First-principles data

Calculations on Sr2Cu3O4I2 (I4/mmm, no. 139) with r²SCAN+U yield a convex hull distance ΔE_hull of 12 meV per atom, a theoretical density of 5.13 g/cc and a DFT+SOC formation energy of -1.556 eV atom⁻¹.